First-principles data

Crystal	Symmetry	Functional	Remark	Magnetic moment [μB per formula unit]
Ni9LaSi4	No. 140	DFT (PBEsol)	-	0.00
Sn2La2O5	No. 166	r²SCAN+rVV10	-	0.00
FeCuLiF6	No. 3	r²SCAN+U	-	4.00
GeRu2O7	P-1	r²SCAN+rVV10	the magnetic order is undecided	2.05